DFT results

| Formula | Space group | Functional | Result |
|---|---|---|---|
| La$_{2}$AsN | Fd-3m | r²SCAN | cell volume 1511 Å³; number of formula units Z 16 |
| Zn(NH2)F | P212121 | r2SCAN+rVV10 | cell volume (20 atoms) 186.2 Å³ |
| MgCdSTe | R3m | CHGNet 0.3.0 (machine-learned potential) | cell volume (hexagonal axes) 350.5 Å³; number of formula units Z 3; volume per atom 29.20 Å³ |
| HfCa$_{4}$Ge$_{3}$O$_{12}$ | P-1 | PBEsol | cell volume 219.5 Å³; number of atoms in the cell 20 |
| Rh$_{2}$CuAgO$_{4}$ | P-6m2 | r2SCAN+U | cell volume 97.92 Å³; number of formula units Z 1 |
| Pb2ZrHfO6 | R3m | RPBE | cell volume (hexagonal axes) 457.0 Å³; number of formula units Z 3 |
| PuHo$_{2}$Cs$_{2}$Se$_{6}$ | C2/m | r2SCAN+rVV10 | cell volume 749.8 Å³; number of formula units Z 2 |
| ZrRuTe | F-43m | HSE06 | cell volume (Z = 4) 244.4 Å³ |